Simulation summary

At the HSE12 level, trigonal Y₂LuAuZn₂ (No. 164) shows a conventional cell volume (Z = 1) of 136.2 Å³.
At the PBEsol level, B2 YAg shows a cell volume (2 atoms) of 45.94 Å³.
According to r2SCAN+rVV10, tetragonal Nb₂Cu (No. 140) has a unit cell volume of 190.6 Å³, a number of atoms in the cell of 12 and a volume per atom of 15.88 Å³.
At the PET-MAD-S 1.6 (machine-learned potential) level, triclinic Ga₂AsPSe₆Te₂ (No. 1) (remark: doubtful: it relaxed to a cell whose proportions differ from the given one's by over 8%) shows a cell volume of 346.9 Å³, a number of atoms in the cell of 12 and a volume per atom of 28.91 Å³.
According to PET-OMat-S (machine-learned potential), orthorhombic ZrWN₂ (No. 44) has a volume of the unit cell (8 atoms) of 89.74 Å³.
At the r2SCAN level, orthorhombic Ir₂GeSi (No. 26) shows a cell volume of 119.5 Å³ and a number of formula units Z of 2.
According to HSE06, α-SnS has a cell volume (Z = 4) of 202.6 Å³ and a volume per atom of 25.33 Å³.
According to PBEsol, monoclinic Cd₂HgF₆ (No. 15) has a unit-cell volume of 485.0 Å³ and a number of atoms in the cell of 36.
According to LDA, rhombohedral ordered Ga₀.₅Al₁.₅O₃ (No. 146) has a unit cell volume (hexagonal axes, 30 atoms) of 259.2 Å³.
According to PBEsol, monoclinic In₂CuSn (No. 11) has a unit cell volume of 172.8 Å³ and a number of formula units Z of 2.
According to PET-OMat-S+D3(BJ) (machine-learned potential), monoclinic YSc₂InN₄ (No. 10) has a unit cell volume of 99.12 Å³, a number of formula units Z of 1 and a volume per atom of 12.39 Å³.
At the MACE-MPA-0 (machine-learned potential) level, Ca3SbPO8 (R3m) shows a conventional cell volume (hexagonal axes, 39 atoms) of 529.5 Å³.
At the r2SCAN level, CmTlPb2Po4 (I4/mmm) shows a unit-cell volume of 595.8 Å³ and a number of atoms in the cell of 16.
According to MACE-MPA-0 (machine-learned potential), monoclinic ZnCdSn₃O₈ (No. 8) has a unit-cell volume (26 atoms) of 353.0 Å³ and a volume per atom of 13.58 Å³.
According to SCAN, Al3AsSb2 (I-4m2) has a cell volume V of 325.0 Å³, a number of formula units Z of 2 and a volume per atom of 27.08 Å³.
According to HSE06, orthorhombic SrPd₅Ga₂ (No. 71) has a cell volume V of 289.0 Å³, a number of formula units Z of 2 and a volume per atom of 18.06 Å³.